When N migration by the vacancy mechanism in Al2O3 (corundum, on O's site, paired with a vacancy of O, charge -1) is calculated with RPA+ on r²SCAN's orbitals (remark: At the highest saddle the closed shell isn't the lowest electronic state; this method missed its lab check), the three-dimensional diffusion barrier is 5.34 eV.
We ran hybrid DFT (HSE06) on migration of the potassium interstitial in rutile titanium dioxide (q = +1) and found that its migration energy along [0 0 1] is 1.52 eV.